Computed values

Compound & Space group & Method & Result \\
\hline
NaMgPSO$_3$·9H$_2$O & P2$_1$, No. 4 & r2SCAN+rVV10 & Mg quadrupolar coupling magnitude 1.21 MHz; maximum magnesium nuclear quadrupole resonance (NQR) frequency 0.331 MHz; principal component of the electric field gradient at the phosphorus site 1.47 ×10²¹ V/m²; EFG asymmetry parameter η at the P site 0.39; principal component of the electric field gradient at the sulfur site 15.4 ×10²¹ V/m²; EFG asymmetry parameter η at the S site 0.00 \\
Hf$_2$NbB$_2$ & P4/mbm, No. 127 & r2SCAN & Nb quadrupolar coupling magnitude 61.7 MHz; maximum niobium nuclear quadrupole resonance (NQR) frequency 10.3 MHz; principal component of the electric field gradient at the boron site 0.36 ×10²¹ V/m²; EFG asymmetry parameter η at the B site 0.28; B quadrupolar coupling magnitude 0.349 MHz; maximum boron nuclear quadrupole resonance (NQR) frequency 0.177 MHz \\